First-principles data

* AlB₃N₃P (space group No. 8): PBEsol unit-cell volume 158.0 Å³, number of formula units Z 2
* Ba2ScTaO6 (space group P4/mmm): SevenNet-l3i5 (machine-learned potential) conventional cell volume 144.6 Å³, number of atoms in the cell 10
* Ir₂Yb (space group No. 227): r2SCAN volume of the unit cell 425.5 Å³, number of atoms in the cell 24
* Pt₂ZrLaGe₂ (space group No. 164): r2SCAN volume of the unit cell (6 atoms) 121.0 Å³
* Sc2CrZnC (space group P4/mmm): r2SCAN cell volume 80.30 Å³, number of atoms in the cell 5
* L12 Pd₃Fe: PBEsol unit cell volume 55.97 Å³, number of atoms in the cell 4
* CoNiTaSi (space group P4mm): PET-OMat-S (machine-learned potential) cell volume 51.02 Å³, number of atoms in the cell 4
* SnIr (space group No. 166): LAK volume of the unit cell (hexagonal axes) 111.4 Å³, number of atoms in the cell 6, volume per atom 18.57 Å³
* CoY (space group No. 11): PBEsol conventional cell volume (Z = 2) 76.92 Å³
* CdCoP2O7 (space group P1): r2SCAN+U cell volume 126.7 Å³, number of atoms in the cell 11
* Ga4Al3Sb4As3 (space group R3m): r2SCAN unit cell volume (hexagonal axes) 1105 Å³, number of formula units Z 3, volume per atom 26.30 Å³
* PdPtGeSi (space group No. 26): RPBE unit cell volume (8 atoms) 131.2 Å³
* Cd₂₄Mg₅SiSe₃₀ (space group No. 5): HSEsol volume of the unit cell 3312 Å³, number of atoms in the cell 120, volume per atom 27.60 Å³
* KNi2Se2 (space group I4/mmm): PBEsol volume of the unit cell 192.7 Å³, number of formula units Z 2
* P₄SeTe₅ (space group No. 12): LDA volume of the unit cell 485.4 Å³, number of formula units Z 2
* HfScN₂ (space group No. 194): r2SCAN cell volume (8 atoms) 92.48 Å³
* double perovskite WMgLaNaO₆ (space group No. 12): r2SCAN unit-cell volume (40 atoms) 480.4 Å³, volume per atom 12.01 Å³
* AgAlS₂ (silver aluminum disulfide) (space group No. 33): LDA cell volume 322.9 Å³, number of formula units Z 4
* HfAg₂K₂Te₄ (space group No. 21): r2SCAN+rVV10 volume of the conventional unit cell (Z = 2) 593.6 Å³
* Cs2PdC2 (space group P-3m1): r2SCAN+rVV10 unit cell volume (5 atoms) 143.2 Å³, volume per atom 28.65 Å³
* Fe₃Ru₃TiHf₂Ge₃ (space group No. 44): SevenNet-0 (machine-learned potential) unit-cell volume (24 atoms) 338.2 Å³, volume per atom 14.09 Å³
* Na2CdVF7 (space group Imma): PBE+U cell volume V 659.1 Å³, number of formula units Z 4
* W₂VTaS₈ (space group No. 25): LDA (remark: doubtful) conventional cell volume (Z = 1) 203.7 Å³
* half-Heusler NiLuSb: LDA volume of the unit cell (12 atoms) 229.9 Å³
* FeMnGe (space group No. 62): r2SCAN unit cell volume 159.7 Å³, number of atoms in the cell 12, volume per atom 13.31 Å³
* NbHf₃N₄ (space group No. 221): PBE conventional cell volume (Z = 1) 91.56 Å³
* Co₂CdMgO₄ (space group No. 6): PET-OMat-S (machine-learned potential) (remark: not the ground state) unit-cell volume 106.9 Å³, number of formula units Z 1
* CoFe (space group Cmme): PBEsol cell volume V (8 atoms) 87.26 Å³
* MnFe₄Si₃ (space group No. 38): PBE volume of the unit cell 369.3 Å³, number of atoms in the cell 32, volume per atom 11.54 Å³
* Au₄Cd₄Ba₃ (space group No. 71): PBEsol volume of the conventional unit cell (Z = 2) 576.3 Å³
* WMoZr₂O₁₀ (space group No. 8): MACE-MPA-0 (machine-learned potential) cell volume V (28 atoms) 405.6 Å³
* CrAs₂ (chromium diarsenide) (space group No. 194): r2SCAN volume of the conventional unit cell 103.1 Å³, number of formula units Z 2